Calculated properties

r2SCAN+D3(BJ) gives PdSeI2 [P21/m, No. 11] a near-Fermi-level density of states (DOS, window half-width ≈ 0.4 eV) of 0.254 states/eV per atom.
DFT-r2SCAN predicts that BaAg3Au2 [P6/mmm, No. 191] has an average partial charge on barium by Bader partitioning of 1.34 e, an average partial charge on silver by Bader partitioning of -0.07 e and an average partial charge on gold by Bader partitioning of -0.57 e.
r2SCAN+D4 predicts that BaMnF4 [Cmc21, No. 36] has a ΔH_f of -3.57 eV/atom.
DFT-HSE06 gives an antimony–nitrogen defect pair (Sb_Si–N_i) in diamond cubic Si [Fd-3m, No. 227] a complex binding energy ((Sb_Si–N_i) (q = +2) from Sb_Si (q = +1) + N_i (q = +1), positive means attraction) of 0.00 eV, a complex binding energy ((Sb_Si–N_i) (q = +1) from Sb_Si (q = +1) + N_i (q = 0), positive means attraction) of 0.32 eV and a complex binding energy ((Sb_Si–N_i) (q = 0) from Sb_Si (q = +1) + N_i (q = -1), positive means attraction) of 0.79 eV.
DFT-r2SCAN gives La5PdAg4 [P4/mmm, No. 123] a cell volume per atom of 27.1 A^3/atom.
r2SCAN with HSE06 band edges gives cobalt on the scandium site (CoSc) in ScAl3C3 [P63/mmc, No. 194] (in the growth limit that most favours this defect) (remark: further charges may be stable) a defect formation energy of the -1 charge state for E_F at the valence band edge of 3.33 eV and a defect formation energy of the -2 charge state for E_F at the valence band edge of 3.66 eV.
DFT-r2SCAN predicts that ZnBe(SeO4)2 [P-4, No. 81] has a cell volume per atom of 14.6 A^3/atom.
DFT-r2SCAN predicts that RhCu3Al4 [P4/mmm, No. 123] has a crystallographic density D_x of 6.407 g/cm³, a mean NN distance of 2.557 Å, an a-axis length of 2.996 Å, a c of 11.60 Å and an average nearest-neighbor distance at the 8-coordinate Rh site of 2.569 Å.